Ba₂SnTe₃ [C2/c, No. 15] was studied in r²SCAN+rVV10, where its distance to the next valence band equals 0.00 eV.

AlGaIn₂P₃Sb [Cm, No. 8] (+2% equibiaxial strain in (001)) was studied in LC-ωPBE, where its calculated smallest direct gap equals 5.299 eV, its energy relative to the unstrained cell equals 7.238 meV/atom and its mean in-plane stress, positive in tension equals 2.382 GPa.

Within DFT-r2SCAN, LaO₄RbTi [P4/nmm, No. 129] is found to have a quadrupole coupling size (La) of 77.9 MHz, a highest NQR line (La) of 16.7 MHz, a field gradient Vzz (Ti) of 0.193 ×10²¹ V/m², a field gradient's asymmetry (Ti) of 0.00, a quadrupole coupling size (Ti) of 1.15 MHz and a highest NQR line (Ti) of 0.247 MHz.

Ag₂Ga₂SeTe₃ [C2, No. 5] was studied in r²SCAN+rVV10, where its calculated least direct gap equals 0.77 eV.

Within DFT-r2SCAN, F₂LiNbO₂ (10-1) [P2₁, No. 4] is found to have a surface energy of 0.66 J/m².

P-type transport in Au₂CaF₈ [I422, No. 97] was studied in r²SCAN + spin-orbit coupling, where its Seebeck coefficient at 900 K (doping 1e+18 per cm³) equals 868 μV/K, its Seebeck coefficient at 900 K (doping 1e+19 per cm³) equals 670 μV/K, its Seebeck coefficient at 900 K (doping 1e+20 per cm³) equals 471 μV/K and its Seebeck coefficient at 900 K (doping 1e+21 per cm³) equals 272 μV/K.

Within r²SCAN + spin-orbit coupling, electrons in Ag2CuSbS4 [I-42m] (remark: The undoped crystal's own electrons and holes change the coefficient by 10 μV/K or more up to 10¹⁸ per cm³ at 300 K, up to 10¹⁹ at 600 K and up to 10²⁰ at 900 K, and the second set's often at heavier doping and lower temperature too. Those values hang on the gap, and on giving electrons and holes the same relaxation time. r2SCAN usually makes a gap too narrow. HSE06 gives these bands a gap of 0.68 eV) is found to have a highest power factor over relaxation time (with a coefficient of at least 100 microvolt per K, 600 K) of 14 ×10¹⁰ W/(m K² s).

Within DFT-r2SCAN, Hf₂Sb [I4/mmm, No. 139] is found to have a mean Bader basin volume (Hf) of 18.9 Å³ and a mean Bader basin volume (Sb) of 27.2 Å³.